According to EAM (force field), tetragonal Fe2CoPd (I4/mmm, #139) has a cell volume V (8 atoms) of 99.94 Å³ and a volume per atom of 12.49 Å³.
According to DFT-r2SCAN, Sr9PN5 (Cm) has a unit cell volume of 700.5 Å³, a number of formula units Z of 2 and a volume per atom of 23.35 Å³.
At the DFT-r2SCAN level, rhombohedral Ni3Fe2Te2O12 (R3, #146) shows a unit cell volume (hexagonal axes, Z = 3) of 596.2 Å³.
At the DFT-r2SCAN level, tetragonal Cd8SeTe7 (P-42m, #111) shows a cell volume of 550.3 Å³, a number of atoms in the cell of 16 and a volume per atom of 34.39 Å³.